DFT results

formula  symmetry  system  method  remark  result
ZrF4  P21/c  Al on Zr's site  r²SCAN with HSE06 band edges  further charges may be stable  number of unpaired electrons in the 0 charge state 1; number of unpaired electrons in the -1 charge state 0.00
Ba3Mn2S7  I4/mmm  temperature: 300 K  r²SCAN  -  50% thermal conductivity accumulation frequency at 100 nm grain size 59 cm-1; 90% thermal conductivity accumulation frequency at 100 nm grain size 196 cm-1
Al5Ni2Sr  Immm  -  r²SCAN  -  Sr 4d contribution to N(E_F) in states per eV per Sr atom 0.28; Ni 3d contribution to N(E_F) in states per eV per Ni atom 0.30; Al 3p contribution to N(E_F) in states per eV per Al atom 0.25
BaIn2Mg4  P4_2/mnm  -  r²SCAN  -  L* (CIELAB colour) 86; CIELAB a* 0.00; CIELAB yellow-blue coordinate b* 0.00; CIELAB chroma C* 1
B4Fe3O12Pu  C2  -  r²SCAN+U  -  net magnetization 0.00 μB/atom
AuNb3Rh2  P4/mmm  -  r²SCAN  -  interband part of Im ε(ω) at a photon energy of 0.5 eV 107; interband part of Im ε(ω) at a photon energy of 0.75 eV 56; interband part of Im ε(ω) at a photon energy of 1 eV 51; interband part of Im ε(ω) at a photon energy of 1.25 eV 35; interband part of Im ε(ω) at a photon energy of 1.5 eV 32; interband part of Im ε(ω) at a photon energy of 2 eV 29
AlN2Ti4  Cmcm  -  r²SCAN  -  mean Bader charge on titanium atoms 1.27 e; mean Bader charge on aluminum atoms -1.27 e; mean Bader charge on nitrogen atoms -1.90 e
Cl5RbTi  Imm2  -  r²SCAN+rVV10  -  VB1–VB2 splitting 0.21 eV
C18H14ClNO4  P-1  -  r²SCAN+rVV10  -  convex hull distance ΔE_hull 253 meV per atom; cohesive energy 5.19 eV atom⁻¹; crystal density 1.55 g/cc
KEuCu2Te4  P4mm  -  r²SCAN+rVV10  -  3p-projected electron count per K site in the occupied bands 6.0; K 3p-band center vs. E_F (occupied states) -14.56 eV; 5d-projected electron count per Eu site in the occupied bands 1.8; 4f-projected electron count per Eu site in the occupied bands 6.8; Eu 4f-band center vs. E_F (occupied states) -0.30 eV; 3d-projected electron count per Cu site in the occupied bands 9.8
Al5As4Ga3Sb4  Cm  -  HSE  -  cell parameter a 14.55 Å; cell length b 8.413 Å; cell parameter along the c axis 8.475 Å; crystal density 4.414 g/cc; mean nearest-neighbour distance 2.525 Å; lattice angle β of the conventional cell 124.9 deg
AlAuS2  R-3m  -  r²SCAN  -  computed E_g (direct) 2.486 eV